First-principles data

When KMnCrF6 (F-43m) is calculated with r2SCAN+U, the conventional cell volume (36 atoms) is 518.0 Å³ and the volume per atom is 14.39 Å³.
We ran SevenNet-0 (machine-learned potential) on Co5 Cu1 Ni1 (I4mm, #107) and found that its conventional cell volume is 155.5 Å³ and its number of atoms in the cell is 14.
When HfTaB2C (R-3m) is calculated with r2SCAN, the conventional cell volume (hexagonal axes, Z = 6) is 310.5 Å³ and the volume per atom is 10.35 Å³.
When Ba5 In3 (P4/ncc, #130) is calculated with r2SCAN, the conventional cell volume is 1473 Å³ and the number of atoms in the cell is 32.